Computed values

We ran r2SCAN on Ta2Se3 [P21/m] and found that its density is 9.78 g/cm^3, its energy relative to competing phases is 19 meV atom⁻¹, its cohesive energy is 5.55 eV atom⁻¹ and its DOS(E_F) is 0.38 per eV per atom. As measured, it has a density of 10.04 g/cm³ (Mo2S3 type, X-ray density, X-ray diffraction). When ScCsTe3 [P21/c] is calculated with r2SCAN, the density is 4.68 g/cm^3, the energy relative to competing phases is 20 meV atom⁻¹ and the cohesive energy is 3.49 eV atom⁻¹. We ran r2SCAN+rVV10 on LiVO2 [Fd-3m] and found that its density is 4.34 g/cm^3, its energy relative to competing phases is 46 meV atom⁻¹ and its cohesive energy is 5.65 eV atom⁻¹. Experimentally, it has a density of 4.23 g/cm³ (high-pressure form, cubic, single crystal). We ran PBE on CuRbS [Cmcm] and found that its density is 2.84 g/cm^3, its energy relative to competing phases is 11 meV atom⁻¹ and its cohesive energy is 3.20 eV atom⁻¹.